Ru4ReV3Ge2 (R-3m), (0001) surface | RPBE (remark: on the Ru side of (0001), nearest to Ru) | E_a(N2(g) dissociative adsorption, RPBE) 0.48 eV